Calculated properties

Formula	Symmetry	System	Theory	Remark	CBM effective mass [m₀]
NaAlTe2	P-3m1	-	DFT-r2SCAN	-	0.34
Cs2KNa2ReO6	#12	-	DFT-r2SCAN	-	1.60
CsHgN3O6	#146	-4.5% biaxial strain in the (0001) plane, other dimensions held	DFT-PBEsol	doubtful: two programs disagree under PBEsol	0.54
AgSb(PO4)2	#147	-	DFT-r2SCAN	-	0.56
Na3Sr3Sb2Bi	P-62m	-	DFT (LDA)	-	0.11
Pb2PdO6 (lead palladium oxide)	#58	-	DFT-r2SCAN	-	0.37
BeCl2·4H2O	#14	-	r2SCAN+rVV10	-	0.47
C14H8N2	#4	-	PBEsol+D3(BJ)	doubtful: this method may have relaxed the cell to another structure than the given one	2.36
Li6Hf2ZrN6	P-31m	-	DFT-r2SCAN	-	0.78
Al4PAs2Sb	R3m	-	DFT (LDA)	-	0.32
Al7As4Sb3	#146	+2.4% uniaxial strain along [0001], other dimensions held	DFT (LDA)	doubtful	0.09
CsRbTl2Cl8 (cesium rubidium thallium chloride)	#82	-	r2SCAN+rVV10	-	0.89